Calculated properties

Task: estimate the r2SCAN+U+rVV10 result for Ti3SeCl7 (space group P3).
Answer: shear modulus of elasticity 11.9 GPa, Young's modulus E 29.7 GPa, lateral contraction ratio ν 0.25, D_calc 3.00 g/cc, K 17.7 GPa and universal anisotropy index (5G_V/GR + KV/KR − 6) 3.2

Task: estimate the r2SCAN result for Ti6AgBi2 (space group P-62m).
Answer: shear modulus of elasticity 40.2 GPa, Young's modulus E 107 GPa, lateral contraction ratio ν 0.33, D_calc 7.78 g/cc, K 102 GPa and universal anisotropy index (5G_V/GR + KV/KR − 6) 0.54